First-principles data

TaRh2Al in #139 | LDA (remark: doubtful: it includes the strain energy of another functional's geometry) | ΔEf -0.75 eV atom⁻¹
AgBi2TeS3 in R-3m | r2SCAN+rVV10 | volume per atom 27.2 Å³ per atom
F-43m GaAs(110)/F-43m InP(110) stack | r2SCAN+rVV10 with HSE06 band edges (remark: this method missed its lab check) | electron barrier from InP into GaAs 0.33 eV; vs experiment: the interface of InP with GaAs: conduction band offset 0.43 eV (in size)
RbPa2SbS8 in #8 | r2SCAN+rVV10 | nearest-neighbour spacing d(S–S) 2.20 Å | distance between the nearest antimony and sulfur atoms 2.43 Å | distance between the nearest protactinium and sulfur atoms 2.64 Å | distance between the nearest rubidium and sulfur atoms 3.25 Å
ZrSi2 in contact with InP(110) | r²SCAN | interface energy per unit area 0.704 J/m^2
BiGaTeO6(0001) in #149 | r²SCAN (remark: may be polar) | surface energy 2.17 J/m^2
NiCrV4O12 in P1 | r2SCAN+U | Ni-projected mean phonon frequency 197 cm⁻¹ | Cr-projected mean phonon frequency 281 cm⁻¹ | V-projected mean phonon frequency 384 cm⁻¹ | O-projected mean phonon frequency 427 cm⁻¹
CsAgNpS3 in #63 | r2SCAN+rVV10 and HSE06 | static dielectric constant κ 10.5
KGaO2 in Pbca | r2SCAN shifted to the HSE06 gap | threshold energy for direct absorption of 1 per micrometer 5.01 eV | calculated offset of the absorption onset above the band gap 0.03 eV | threshold energy for direct absorption of 10 per micrometer 5.52 eV | α_direct at λ = 589 nm 0.00 per μm | ideal solar conversion efficiency of a 0.5 micron thick PV cell without phonon-assisted absorption 0.0 %
molybdenum tetraboride in #166 | LDA | calculated electronic band gap 0.00 eV
Li2AgBiS4 in #121 | r2SCAN+D4 (remark: doubtful) | static dielectric constant κ 12.0
PbAl2ZrO6 in R32 | r²SCAN | hole effective mass (harmonic mean over directions) 1.289 m_e
NiPt6Sb in #69 | r²SCAN | 3d-projected local density of states at the Fermi level per eV per nickel atom 1.63 | 5d-projected local density of states at the Fermi level per eV per platinum atom 0.78 | 5s-projected local density of states at the Fermi level per eV per antimony atom 0.079 | 5p-projected local density of states at the Fermi level per eV per antimony atom 0.18
AlVO(BO3) in #62 | PBEsol+DMFT at 600 K | relative DMFT spectral weight of the magnetic ions at the poorer gap edge (taken as 0 for no gap or a gap set by a wide band) 15 %
BaVMnP2 in #5 | MACE-MPA-0 (machine-learned potential) | bulk modulus 67 GPa
Hf2Zr3Ga in #123 | HSE12s+SOC | D(E) averaged from about 0.2 eV below to about 0.2 eV above EF 0.946 states/eV per atom
HfSnAs2 in #187 | r²SCAN | R(450 nm) 54 % | R(550 nm) 50 % | R(633 nm) 52 % | R(650 nm) 53 %
V14MoAl in P4/mmm | r²SCAN | volume per atom 13.5 Å³ per atom
LuTaRu4Sn2 in I41/amd, (102) surface | r²SCAN | electron work function 4.21 eV
MnPd4In in #12 | r²SCAN | In 5p electron count per atom (filled states) 2.1 | EF-referenced center of mass of the occupied In 5p partial DOS -3.61 eV
Pd4SnGe3 in #6 | r²SCAN | density of states at the Fermi level with spin-orbit coupling 0.27 per eV per atom
La2MgZnTe5 in #36, missing Te atom, site 4a at 0 0.29 0.02 | r2SCAN+rVV10 with HSE06 band edges (remark: further charges may be stable) | emission FWHM at 300 K for hole capture in charge state +1 0.30 eV
K3InF7 in Cm | r²SCAN | average electron effective mass 8.60 m_e
Ba2WO5 in #62, inner-shell 1s electrons of O atoms, reference: IrO2, in space group 136 | r²SCAN | binding energy EB (E_VBM = 0) 527.89 eV | core-level shift (CLS) -2.11 eV | initial-state shift -3.42 eV | final-state contribution to the core-level shift 1.31 eV
ScZrGa4 in Imm2 | PBEsol | volume per atom 17.2 Å³ per atom
Fr2KAmCl6 in #225 | r2SCAN+rVV10 | Vzz at the Cl nucleus 1.98 ×10²¹ V/m² | EFG asymmetry (Cl) 0.27 | size of the Cl NMR quadrupolar coupling CQ 3.90 MHz | max. NQR freq. (Cl) 1.97 MHz
M'-terbium tantalate | r²SCAN | strongest IR peak position 657 cm⁻¹ | intensity of the strongest IR band 1110 km/mol | IR intensity summed over all modes 5837 km/mol | highest polar LO phonon frequency 832 cm⁻¹
ScZrPdAu in #216 | r²SCAN | ΔEf -0.69 eV atom⁻¹
Y2Ni15Ga2 in #166 | r²SCAN | net magnetic moment μ 0.32 Bohr magnetons per atom
Cu2SiSe3 in Imm2 | HSE06 | calculated electronic band gap 0.53 eV
Ta2WSi6 in #21 | r²SCAN | ΔEf -0.38 eV atom⁻¹
V3Ga2Al in Cmmm | r²SCAN | density of states at the Fermi level 0.51 per eV per atom